Simulation summary

We ran r²SCAN on K2CaP2O6 [R-3m, no. 166] and found that its magnetization M is 0.0 μB per atom.
When ScHfCu4 [P4/mmm, no. 123] is calculated with r²SCAN, the magnetization M is 0.0 μB per atom.
When MnTiF6 [Fm-3m, no. 225] is calculated with PBEsol, the magnetization M is 0.6 μB per atom.
We ran r²SCAN on V6NiAu [Pm-3] and found that its magnetization M is 0.0 μB per atom.